First-principles data

crystal; symmetry; method; result
CaPdCuGa; R3m; PET-OMAD-S (machine-learned potential); "unit cell volume (hexagonal axes) 230.1 Å³; number of formula units Z 3"
InTeSe; C2/m; r2SCAN+rVV10; "cell volume 393.6 Å³; number of atoms in the cell 12"
Nb3WNi4Si4 (niobium tungsten nickel silicide); Pm, No. 6; PET-MAD-S 1.6 (machine-learned potential); "cell volume (12 atoms) 157.5 Å³; volume per atom 13.12 Å³"
BaSrAs3 (barium strontium arsenide); Cmmm, No. 65; r2SCAN+rVV10; unit cell volume (Z = 4) 570.6 Å³
SbBN2; Cm, No. 8; rVV10; "unit cell volume 421.7 Å³; number of atoms in the cell 32; volume per atom 13.18 Å³"
TaSI3; P2/c; r2SCAN+rVV10; cell volume V (Z = 4) 679.8 Å³
cesium peroxide (CsO); Immm, No. 71; DFT-PBEsol; "volume of the conventional unit cell (8 atoms) 203.1 Å³; volume per atom 25.39 Å³"
Cs2Mn3PbF12 (cesium manganese lead fluoride); R-3m, No. 166; PBE+U; "volume of the unit cell (hexagonal axes) 974.7 Å³; number of formula units Z 3; volume per atom 18.05 Å³"
Li-Ag-Sn compound Li3Ag3Sn; P63/m, No. 176; r2SCAN+rVV10; "conventional cell volume (Z = 2) 236.9 Å³; volume per atom 16.92 Å³"
Ti-Ag-In compound TiAg2In; Fm-3m, No. 225; DFT-PBEsol; "volume of the unit cell (16 atoms) 280.2 Å³; volume per atom 17.52 Å³"
Ca5NiZn4; P-1; DFT-r2SCAN; "unit cell volume 505.6 Å³; number of atoms in the cell 20"
Ti-Nb-Al compound Ti2NbAl3; Cmmm, No. 65; DFT (LDA); "conventional cell volume 186.0 Å³; number of formula units Z 2"
lead sesquioxide (Pb2O3); P21/c, No. 14; DFT-HSE06; unit-cell volume (20 atoms) 312.2 Å³
indium(I) iodide (InI); Cmcm, No. 63; PET-OMAD-S (machine-learned potential); "cell volume 276.0 Å³; number of formula units Z 4"
Nb5C6 (niobium carbide); P63/mcm, No. 193; PET-OMat-S (machine-learned potential); "cell volume 268.1 Å³; number of atoms in the cell 22; volume per atom 12.19 Å³"
AgHf4N3 (silver hafnium nitride); R-3m, No. 166; DFT-r2SCAN; volume of the unit cell (hexagonal axes, Z = 3) 331.4 Å³